Y3GaO (space group No. 221) by r2SCAN → volume of the conventional unit cell 103.0 Å³, number of formula units Z 1
Rb8CdBr10F40 (space group No. 97) by r2SCAN+rVV10 → cell volume 2154 Å³, number of atoms in the cell 118
Cs2La2TeS3 (space group No. 156) by r2SCAN+rVV10 → cell volume (8 atoms) 276.2 Å³
Si3GeC4 (space group No. 215) by PET-OMAD-S (machine-learned potential) → unit cell volume (8 atoms) 85.69 Å³
hexagonal VSi2 by PBEsol → conventional cell volume (Z = 3) 111.9 Å³
Co3NiHf4 (space group No. 229) by PET-OMat-S (machine-learned potential) → cell volume V (Z = 2) 251.8 Å³, volume per atom 15.74 Å³
FePtNiCu (space group I-4m2) by SevenNet-l3i5 (machine-learned potential) → unit cell volume 100.4 Å³, number of atoms in the cell 8
BaCoCO2 (space group No. 123) by CHGNet 0.3.0 (machine-learned potential) → volume of the conventional unit cell 65.68 Å³, number of atoms in the cell 5
Na2LiPb (space group No. 216) by PBEsol (remark: doubtful) → unit cell volume 397.4 Å³, number of atoms in the cell 16
CoMnS2 (space group No. 122) by r2SCAN → unit cell volume 311.0 Å³, number of atoms in the cell 16
Ti2NiCu (space group No. 123) by PBEsol → unit cell volume 54.10 Å³, number of formula units Z 1, volume per atom 13.52 Å³
GeC7 (space group No. 215) by PET-OMat-S (machine-learned potential) → unit-cell volume (8 atoms) 57.73 Å³
huebnerite MnWO4 by r2SCAN+D3 (remark: D3 may have made this false) → cell volume V 135.4 Å³, number of atoms in the cell 12
CaPt2Sn2 (space group P21/m) by r2SCAN → cell volume 224.7 Å³, number of formula units Z 2
MoB2 (space group No. 194) by PBE → unit cell volume (12 atoms) 110.1 Å³
Pb2ZrTiO6 (space group Amm2) by r2SCAN → cell volume V 272.6 Å³, number of atoms in the cell 20
NbTaAl (space group No. 194) by r2SCAN → unit cell volume 102.4 Å³, number of atoms in the cell 6, volume per atom 17.07 Å³
NiInGe (space group P21/m) by r2SCAN → conventional cell volume (Z = 24) 1287 Å³
delafossite CoPdO2 by vdW-DF3-opt2 → cell volume V (hexagonal axes) 123.5 Å³, number of atoms in the cell 12
Sc2GaAl3 (space group No. 166) by r2SCAN → unit cell volume (hexagonal axes, 18 atoms) 318.5 Å³, volume per atom 17.69 Å³
CsAgTiCl6 (space group P312) by r2SCAN+rVV10 → volume of the conventional unit cell (Z = 1) 289.3 Å³
GdNi2Ge2 (space group No. 139) by PBE → unit-cell volume (Z = 2) 165.3 Å³
AuMnP (space group No. 189) by MACE-MPA-0 (machine-learned potential) → cell volume (9 atoms) 146.5 Å³
TiNbVN3 (space group No. 44) by SevenNet-l3i5 (machine-learned potential) → unit cell volume 117.6 Å³, number of atoms in the cell 12